At the r2SCAN with HSE06 band edges level, an In-on-Ag antisite defect in chalcopyrite silver indium sulfide (at the allowed chemical potentials that minimize its formation energy) (remark: further charges may be stable) shows a ΔE_f(q = +2) with the Fermi energy at the VBM of -1.13 eV. At the B3PW91 level, Sr2AlBiO6 [I4/m] shows a computed band gap of 2.68 eV.